{"formula": "Cu3SeS2", "sg": "#36", "case": "start: r²SCAN", "xc": "G₀W₀@r2SCAN", "G0W0 hole lifetime at 2 eV [fs]": 2.2, "hole IMFP at 2 eV (G0W0) [nm]": 0.4, "mean free path for inelastic scattering of 5 eV electrons at the G0W0 level [nm]": 3.6}